{"formula": "B2 CoTi", "sg": "Pm-3m", "case": "at 300 K", "xc": "DFT-r2SCAN", "upper cut-off frequency enclosing 50% of the integrated spectral thermal conductivity κ(ω) [cm^-1]": 163, "upper cut-off frequency enclosing 90% of the integrated spectral thermal conductivity κ(ω) [cm^-1]": 249}